Computed values

rhombohedral Bi₆Cd in R3̄, no. 148 was studied in r2SCAN+rVV10, where its total magnetic moment equals 0.00 μB/formula unit.

UWC2 in Pnma was studied in DFT (r2SCAN), where its total magnetic moment equals 0.00 μB/formula unit.

GdEuB12 in Fm-3m was studied in PBE+U, where its total magnetic moment equals 0.22 μB/formula unit.

orthorhombic Co₂MnTiH in Immm, no. 71 was studied in DFT (r2SCAN), where its total magnetic moment equals 5.98 μB/formula unit.

Within DFT (r2SCAN), Y2Mn3RuGe4 in P-4m2 is found to have a total magnetic moment of 3.11 μB/formula unit.

Within DFT (r2SCAN), hexagonal TcTiSi in P6̄2m, no. 189 is found to have a total magnetic moment of 0.00 μB/formula unit.

Within optB86b-vdW, tetragonal ReNaO₄ in I4̄, no. 82 is found to have a total magnetic moment of 0.00 μB/formula unit.

NaBeH3 in P212121 was studied in hybrid DFT (HSE06), where its total magnetic moment equals 0.00 μB/formula unit.

tetragonal FeCuSe₂ in P4̄2m, no. 111 was studied in OFR2 (remark: in its own antiferromagnetic order), where its total magnetic moment equals 0.00 μB/formula unit.

Within DFT (r2SCAN), KBaNb2O6 in Fm-3m is found to have a total magnetic moment of 0.00 μB/formula unit.

monoclinic AlCuTeS in Cc, no. 9 was studied in r2SCAN+rVV10, where its total magnetic moment equals 0.00 μB/formula unit.

monoclinic Sn₃InMgCs₃ in P2₁/m, no. 11 was studied in r2SCANh, where its total magnetic moment equals 0.00 μB/formula unit.

trigonal IrMnAgCl₆ in P3̄1c, no. 163 was studied in r2SCAN+U, where its total magnetic moment equals 0.00 μB/formula unit.

Within DFT (PBE), cubic Al₂₀Ti₂La in Fd3̄m, no. 227 is found to have a total magnetic moment of 0.00 μB/formula unit.

mixed-valence perovskite AuCsCl₃ was studied in DFT (r2SCAN), where its total magnetic moment equals 0.00 μB/formula unit.

Within DFT (r2SCAN), tetragonal GaNi₆Si in P4/mmm, no. 123 is found to have a total magnetic moment of 1.27 μB/formula unit.

tetragonal Na₂Si₃O₇ in P4̄2₁m, no. 113 was studied in DFT (r2SCAN), where its total magnetic moment equals 0.00 μB/formula unit.

Ag2GaBSe4 in I-4 was studied in DFT (r2SCAN), where its total magnetic moment equals 0.00 μB/formula unit.

tetragonal Co₅Y₂P₂ in P4/mmm, no. 123 was studied in MGGAC (remark: another spin order may be lower), where its total magnetic moment equals 1.29 μB/formula unit.

Within DFT (LDA), BiFeTe3 in Pm-3m (remark: doubtful; another spin order may be lower) is found to have a total magnetic moment of 1.72 μB/formula unit.

Within WC, NaMo2O4 in I41/amd is found to have a total magnetic moment of 0.00 μB/formula unit.

LiBaPaSe3 in P21/m was studied in r2SCAN+rVV10, where its total magnetic moment equals 1.88 μB/formula unit.

Within HSEsol, tetragonal Al₅Cu₃NiCo in P4mm, no. 99 (remark: another spin order may be lower) is found to have a total magnetic moment of 0.84 μB/formula unit.

Within DFT (r2SCAN), orthorhombic Fe₂MnP₃ in Pnma, no. 62 is found to have a total magnetic moment of 0.00 μB/formula unit.